AlAg₂SbSe₄ [P1]; r2SCAN+rVV10; single-crystal elastic constant C11 37.6 GPa; single-crystal elastic constant C12 40.1 GPa; single-crystal elastic constant C13 35.0 GPa; single-crystal elastic constant C22 65.7 GPa; single-crystal elastic constant C23 42.0 GPa; single-crystal elastic constant C33 65.7 GPa
CsCu3O2 [P-3m1]; r2SCAN; single-crystal elastic constant C11 44.0 GPa; single-crystal elastic constant C12 19.1 GPa; single-crystal elastic constant C13 11.8 GPa; single-crystal elastic constant C33 26.2 GPa; single-crystal elastic constant C44 7.7 GPa; single-crystal elastic constant C14 0.7 GPa